formula; symmetry; case; theory; remark; E_f [eV]
K2N2O5; P1; neutral O vacancy (site 5 of 5), 54-atom cell, from the pure elements; BLYP+D3; doubtful: it includes the strain energy of another functional's geometry; 2.57
AlBaSiF; P4/nmm; neutral silicon vacancy, 32-atom cell, from the pure elements; r²SCAN; doubtful; 1.55
PbSr3Te4; Pmmm; neutral lead vacancy, 32-atom cell, from the pure elements; r2SCAN+rVV10; doubtful: it includes the strain energy of another functional's geometry; 3.22
Ba3Ta4O12; Im-3m; neutral Ba vacancy, Ba-rich; r²SCAN; -; 2.75
MgHgS2; P3m1; neutral Mg vacancy, Mg-rich; r²SCAN; -; 5.52
TiIrP; Pnma; neutral Ti-on-Ir antisite, 24-atom cell, from the pure elements; PBEsol; -; 0.34
Au4Pt5; I4/mmm; neutral gold vacancy, 27-atom cell, Pt-rich; HSE06; doubtful: it includes the strain energy of another functional's geometry; 1.21
PtCuF6; P-1; neutral copper vacancy, site 1a at 0 0 0, Cu-rich; r²SCAN; -; 4.50
YAM (Al2Y4O9); -; neutral oxygen vacancy, site 4e at 0.43 0.24 0.62, O-rich; r²SCAN; -; 6.09
Ge9Si5; Cm; neutral interstitial silicon, 42-atom cell, Si-rich; r2SCAN+rVV10; doubtful: it includes the strain energy of another functional's geometry; 4.43
Bi2AgPd9; P4/mmm; neutral oxygen in an interstitial position, 24-atom cell, from the pure elements; BLYP; doubtful: it includes the strain energy of another functional's geometry; 1.59
Ga6NiCa; P4/mmm; neutral gallium vacancy (9-fold site), 32-atom cell, from the pure elements; PBEsol; -; 1.22
AlBaBO3F2; P63/m; neutral oxygen vacancy, 48-atom cell, from the pure elements; HSE06; doubtful: it includes the strain energy of another functional's geometry; 6.33
VTa2TiSi8; C2; neutral silicon vacancy (next to 2 Si, 4 Ta and 2 V), 36-atom cell, from the pure elements; PET-OMat-S (machine-learned potential); -; -0.22
CuZrSi; Pnma; neutral zirconium vacancy, Zr-rich; r²SCAN; -; 3.72
hexagonal FeMnP; P-62m; neutral phosphorus vacancy (next to 3 Fe and 6 Mn), 27-atom cell, from the pure elements; PBEsol; -; 3.99